vdW-DF2 predicts that MgZnHg2SeTe3 (Amm2, #38) (remark: doubtful: it includes the strain energy of another functional's geometry) has a formation energy of -0.3 eV/atom. r2SCAN+rVV10 with HSE06 band edges gives the LiBr(100)/InGaP2(001) [zincblende (100)] heterojunction, coincidence cell 2 an Ev(film) - Ev(substrate) of -2.25 eV and an Ec(film) - Ec(substrate) of 2.10 eV. r2SCAN+U gives PbIn2UBr8 (P-1) an average electron effective mass of 47.00 m₀. r2SCAN+rVV10 predicts that the (001) facet of AsSe2 (C2/m, #12) (outermost layer Se, subsurface Se and As, from the bulk band edges) has a surface electron affinity χ of 4.4 eV. DFT (r2SCAN) predicts that Sc3Pt3Zn2 (P6_3/mcm, #193) has a maximum ρλ over the transport axes of 18.2 ×10⁻¹⁶ Ω m². DFT (r2SCAN) gives Zn8PtTe7 (F-43m, #216) a bulk modulus B of 52 GPa. hybrid DFT (HSE06) gives Mn4GaSe4S4 (F-43m, #216) a calculated minimum direct band gap of 0.39 eV. r2SCAN+rVV10 gives Mn2Ga2Se5 (P-3m1) (remark: not the ground state) a D(E) averaged from about 0.2 eV below to about 0.2 eV above EF of 0.057 states/eV per atom, a Voigt–Reuss–Hill shear modulus of 21.79 GPa, a Hill Young's modulus EH of 55.63 GPa, an elastic constant C11 of 95.67 GPa, an elastic constant C12 of 37.07 GPa and an elastic constant C13 of 17.42 GPa. phonons at Γ and the response to a field (r2SCAN+rVV10) gives NbTe4Br (C2/c, #15) a static dielectric constant used in AMSET of 25.9 and an effective phonon energy for polar optical scattering of 16 meV. r2SCAN+rVV10 predicts that the (10-17) facet of SbSiSe3 (R-3, #148) (outermost layer Se, subsurface Se (out of SiSe), Si (out of SiSe), SbSe and Se, from the bulk band edges) has an E_vac − E_VBM of 5.1 eV. r2SCAN + SOC predicts that NiInCr4S8 (F-43m) has a m_orb(Ni) for M ∥ c of 0.092 μ_B, a m_orb(Cr) for M ∥ c of -0.019 μ_B, a local orbital moment on Ni for spin quantisation along the a axis of 0.050 μ_B and a local orbital moment on Cr for spin quantisation along the a axis of -0.017 μ_B. a learned potential predicts that non-crystalline magnesium aluminum silicon oxide (Al/(Mg+Al+Si) = 0.33, Si/(Mg+Al+Si) = 0.25) has a mass density ρm of 2.754 g cm⁻³, a number of atoms per unit volume of 82.123 atoms/nm³ and an average cation coordination number of 4.413.